Calculated properties

compound & symmetry & system & functional & remark & result \\
\hline
Pmmn Cu3Sn(100) on I-42m Cu2CdGeTe4(110) & - & - & r²SCAN+rVV10 & this method failed a lab check: work of separation & ideal work of separation (W$_{sep}$) 1.02 J/m² \\
Sc$_{2}$HfIr & Cmcm, No. 63 & - & r²SCAN & - & C11 128 GPa; C12 76.5 GPa; C13 63.8 GPa; C22 131 GPa; C23 64.3 GPa; C33 112 GPa \\
K$_{2}$MnGeF$_{6}$ & R-3, No. 148 & (10-10) slab, 3.5 Å film & PBEsol+DMFT & - & calculated band gap E$_{g}$ 5.6 eV \\
C$_{12}$H$_{8}$Cl$_{2}$CoN$_{4}$S$_{2}$ & P-1, No. 2 & (100) slab, outermost layer H, subsurface Cl, half a plane of C, H, C, CS (out of C$_{2}$HS), 2 C, N, half a plane of H and CHN, from the bulk band edges & r²SCAN+rVV10 & - & conduction band minimum below the vacuum level 3.9 eV \\
RbCaAs & P4/nmm & - & r²SCAN+rVV10 shifted to the HSE06 gap & - & calculated excess of the optical onset over the energy gap 0.31 eV; direct absorption edge (α = 10 μm⁻¹) 2.78 eV; coefficient of direct absorption for 589 nm light 0.00 per μm; photovoltaic efficiency limit of a 0.5 μm film from direct optical transitions 12.0 % \\
CaYCuTe$_{2}$Se & Cmcm, No. 63 & - & r²SCAN+rVV10 & - & average Bader volume of Ca 14.9 Å^3; average Bader volume of Y 15.4 Å^3; average Bader volume of Cu 15.4 Å^3; average Bader volume of Te 39.6 Å^3; average Bader volume of Se 30.6 Å^3 \\
Al3(NH)(NH2)N2 & P21 & - & r²SCAN & - & density 2.50 g/cm3; ΔE vs. competing phases 27 meV atom⁻¹; cohesive energy (E$_{coh}$) 4.78 eV atom⁻¹ \\
nickel(II) pyrovanadate (Ni$_{2}$V$_{2}$O$_{7}$) & P-3, No. 147 & - & r²SCAN+rVV10 & - & formation energy from the elements -2.0 eV atom⁻¹ \\
Ti$_{3}$N & P6$_{3}$22, No. 182 & - & r²SCAN+SOC & doubtful: the average over energy may be far from the value at the Fermi level itself, and can even change the other way & D(E) averaged from about 0.2 eV below to about 0.2 eV above E$_{F}$ 0.473 states/eV per atom \\
Ti$_{6}$CO$_{2}$ & Pnnm, No. 58 & neutral vacancy on the Ti sublattice (VTi) (site 1 of 2), 36-atom cell, from the pure elements & HSE06 & doubtful: it includes the strain energy of another functional's geometry & energy of formation 3.6 eV \\
amorphous Ga$_{0.9}$Be$_{0.1}$O$_{1.05}$N$_{0.26}$/GaN insulator-semiconductor interface & - & - & r²SCAN with hybrid band edges & a learned potential made the glass & hole barrier height 0.338 eV \\
BaSi$_{2}$P$_{2}$ & P4$_{2}$mc, No. 105 & Ge-for-P substitution (GeP) & r²SCAN with HSE06 band edges & - & no. of unpaired electrons for defect charge 0 1; no. of unpaired electrons for defect charge -1 0.00 \\
ilmenite-type LiNbO3 & R-3 & O vacancy & r²SCAN with HSE06 band edges & further charges may be stable & free-to-bound emission linewidth at 300 K (hole capture in charge state +1) 0.74 eV \\
BaSr$_{2}$Nb$_{6}$F$_{20}$ & P2$_{1}$/m, No. 11 & - & r²SCAN & - & high-frequency dielectric constant ε$_{∞}$ (r2SCAN) 2.82 \\
MnPd6Pt2 & C2/m & - & r²SCAN & - & plasma energy 3.79 eV; rms Fermi velocity ⟨v_F²⟩^(1/2) 2.45 ×10⁵ m/s; ρ·λ 10.3 ×10⁻¹⁶ Ω m²; min. plasma freq. 3.46 eV; largest principal plasma frequency 4.25 eV; ρ$_{0λ}$ along the best axis 8.31 ×10⁻¹⁶ Ω m² \\
Tl$_{3}$CeY$_{2}$S$_{6}$ & C2/m, No. 12 & - & r²SCAN+rVV10 & - & local magnetic moment on Ce 0.99 μB \\
VFeSb & F-43m, No. 216 & (100) slab & r²SCAN & - & surface energy σ 1.5 J/m² \\
non-crystalline tungsten-zirconium-boron (51 at.% W, 13 at.% Zr and 36 at.% B) & - & - & r²SCAN & a learned potential made the glass & DC electrical resistivity at 300 K in the Kubo–Greenwood formalism 198 micro-ohm cm \\
Ca$_{2}$MgCu$_{4}$Ga$_{3}$ & P-4m2, No. 115 & - & LDA & doubtful: it includes the strain energy of another functional's geometry & formation energy from the elements -0.3 eV atom⁻¹ \\
ordered HfSe$_{1.5}$S$_{0.5}$ & Pmn2$_{1}$, No. 31 & - & r²SCAN+rVV10 shifted to the HSE06 gap & - & calculated excess of the optical onset over the energy gap 0.91 eV; direct absorption edge (α = 10 μm⁻¹) 2.33 eV; coefficient of direct absorption for 589 nm light 0.44 per μm; photovoltaic efficiency limit of a 0.5 μm film from direct optical transitions 15.5 % \\
La3FeO7 & Cmcm & - & r²SCAN+U & - & total magnetic moment per atom 0.3 μB per atom \\
KNaSe & Pnma, No. 62 & CB electrons & HSE06 + SOC & - & Seebeck coefficient (1e+18 cm⁻³ doping, 900 K) -462 μV/K; Seebeck coefficient (1e+19 cm⁻³ doping, 900 K) -268 μV/K; Seebeck coefficient (1e+20 cm⁻³ doping, 900 K) -104 μV/K \\
Co5RhAl6 & Cmmm & - & r²SCAN & - & density of electronic states at ε$_{F}$ 0.19 per eV per atom \\
C$_{16}$H$_{14}$O$_{6}$Zn & P2$_{1}$, No. 4 & - & r²SCAN & - & r²SCAN energy gap without spin-orbit interaction 2.81 eV \\